Calculated properties

Ti8RhBi2 (space group C2/m) / r²SCAN / largest spin moment within a sphere: 0.74 μB
Mg₂NiSn₂ (space group C2/m) / r²SCAN / field gradient Vzz (Ni): -1.30 ×10²¹ V/m² / field gradient's asymmetry (Ni): 0.40 / quadrupole coupling size (Ni): 5.10 MHz / highest NQR line (Ni): 2.62 MHz